Simulation summary

With GFN1-xTB (tight binding), we obtain for monoclinic GeSi2Sn [Cc] (under uniaxial strain of -1% in the [001] direction) an energy relative to the unstrained cell of 0.716 meV/atom and a uniaxial stress, positive in tension of -0.940 GPa. Calculations on rhombohedral Hg6MgSe5Te2 [R3m] ((0001) plane strained biaxially by -0.8%) with r²SCAN yield an energy relative to the unstrained cell of 0.972 meV/atom and a mean in-plane stress, positive in tension of -0.632 GPa. Calculations on orthorhombic Br5CsMgRb2 [Immm] ((100) plane strained biaxially by +0.75%) with PET-MAD-S 1.6+D3(BJ) (machine-learned potential) yield an energy relative to the unstrained cell of 0.472 meV/atom and a mean in-plane stress, positive in tension of 0.280 GPa. With PET-OMat-S (machine-learned potential), we obtain for rock-salt ScN [Fm-3m] (-3% biaxial strain in the (110) plane) an energy relative to the unstrained cell of 31.13 meV/atom and a mean in-plane stress, positive in tension of -15.07 GPa. With Stillinger-Weber (force field), we obtain for monoclinic Cd5S2Te4Zn [Cm] ((001) plane strained biaxially by -1.5%) an energy relative to the unstrained cell of 4.078 meV/atom and a mean in-plane stress, positive in tension of -1.479 GPa. Calculations on thortveitite-type In2Ge2O7 [C2/m] (-3.6% biaxial strain in the (100) plane, other dimensions held) with vdW-DF-cx yield an energy relative to the unstrained cell of 30.11 meV/atom and a mean in-plane stress, positive in tension of -10.90 GPa. Calculations on monoclinic Ba2Nb2O7 [C2/m] (under uniaxial strain of +3% in the [010] direction) with GGA-PBEsol yield an energy relative to the unstrained cell of 1.249 meV/atom and a uniaxial stress, positive in tension of 0.708 GPa. With r²SCAN+rVV10, we obtain for monoclinic Mo2S5SeSn [Cm] ((001) plane strained biaxially by -3%) (remark: doubtful) an energy relative to the unstrained cell of 13.00 meV/atom. With PET-OMat-S (machine-learned potential), we obtain for tetragonal BaCu2P2 [I4/mmm] ((100) plane strained biaxially by +3.6%) an energy relative to the unstrained cell of 18.97 meV/atom and a mean in-plane stress, positive in tension of 4.320 GPa. With GGA-PBEsol, we obtain for orthorhombic CSi7 [Pmm2] (under uniaxial strain of +1.2% in the [010] direction) an energy relative to the unstrained cell of 1.396 meV/atom and a uniaxial stress, positive in tension of 2.136 GPa. Calculations on Ga4AlSb5 [Cm] (+1.5% uniaxial strain along [0001]) with GGA-PBEsol (remark: doubtful: it relaxed to a cell whose proportions differ from the given one's by over 8%) yield an energy relative to the unstrained cell of 1.788 meV/atom and a uniaxial stress, positive in tension of 1.393 GPa. With PET-MAD-S 1.6 (machine-learned potential), we obtain for c-BN (under uniaxial strain of -2.4% in the [001] direction) an energy relative to the unstrained cell of 6.765 meV/atom and a uniaxial stress, positive in tension of -15.35 GPa. Calculations on orthorhombic AlAsIn4P4 [Imm2] ((010) plane strained biaxially by -1.5%) with GGA-PBEsol yield an energy relative to the unstrained cell of 4.611 meV/atom and a mean in-plane stress, positive in tension of -1.997 GPa. Calculations on monoclinic GeMn2Si [P21] ((001) plane strained biaxially by +1.6%) with r²SCAN (remark: doubtful) yield an energy relative to the unstrained cell of 5.961 meV/atom and a mean in-plane stress, positive in tension of 4.525 GPa. Calculations on orthorhombic AuHfNi2Zr [Cmmm] ((001) plane strained biaxially by +2%) with PET-OMat-S (machine-learned potential) yield an energy relative to the unstrained cell of 6.603 meV/atom and a mean in-plane stress, positive in tension of 3.386 GPa. With PET-MAD-S 1.6 (machine-learned potential), we obtain for monoclinic GeMoSi3V [Cm] ((100) plane strained biaxially by +1.5%) an energy relative to the unstrained cell of 6.820 meV/atom and a mean in-plane stress, positive in tension of 5.442 GPa. Calculations on cubic Ca3OZn [Pm-3m] ((110) plane strained biaxially by +2%) with MACE-MPA-0 (machine-learned potential) yield an energy relative to the unstrained cell of 5.569 meV/atom and a mean in-plane stress, positive in tension of 1.908 GPa. Calculations on rhombohedral N2TiV [R-3m] ((0001) plane strained biaxially by -0.75%) with PET-OMat-S (machine-learned potential) yield an energy relative to the unstrained cell of 1.584 meV/atom and a mean in-plane stress, positive in tension of -3.643 GPa. With PET-OMat-S (machine-learned potential), we obtain for Sn2GeSi5 [P3m1] (-1.6% biaxial strain in the (0001) plane) an energy relative to the unstrained cell of 5.697 meV/atom and a mean in-plane stress, positive in tension of -2.393 GPa. With r²SCAN+SOC, we obtain for monoclinic O2Te [C2] ((100) plane strained biaxially by +3%) an energy relative to the unstrained cell of 5.042 meV/atom and a mean in-plane stress, positive in tension of 1.649 GPa. Calculations on monoclinic HfK2Se4Sn [P2/m] (+3.38% shear deformation between [100] and [010]) with LDA yield an energy relative to the unstrained cell of 3.190 meV/atom and a shear stress of 1.150 GPa. With r²SCAN, we obtain for InAl3As2Sb2 [R3m] (+1.5% biaxial strain in the (0001) plane) an energy relative to the unstrained cell of 4.902 meV/atom and a mean in-plane stress, positive in tension of 1.860 GPa. Calculations on L12 Ni3Pt [Pm-3m] ((110) plane strained biaxially by -1%) with MEAM (force field) yield an energy relative to the unstrained cell of 2.764 meV/atom and a mean in-plane stress, positive in tension of -3.732 GPa. Calculations on monoclinic Cl4In2RbTl [P2/m] ((010) plane strained biaxially by +2.4%) with r²SCAN yield an energy relative to the unstrained cell of 2.973 meV/atom and a mean in-plane stress, positive in tension of 0.576 GPa.